[HSE06] Rb4PuO5 (space group I4): calculated band gap E_g = 3.07 eV
[r²SCAN+U] In2MoSbO8 (space group Cmmm), at 300 K: grain-interior phonon thermal conductivity parallel to a at 100 nm grain size = 14 W m⁻¹ K⁻¹, lattice thermal conductivity κ_L of an individual 100 nm crystallite along the b axis = 9.1 W m⁻¹ K⁻¹, lattice thermal conductivity κ_L of an individual 100 nm crystallite along the c axis = 19 W m⁻¹ K⁻¹
[r2SCAN] Sr6Ca7 (space group R-3m): magnetic moment = 0.04 Bohr magnetons per atom
[r2SCAN] YNbGe (space group P4/nmm): calculated band gap E_g = 0.00 eV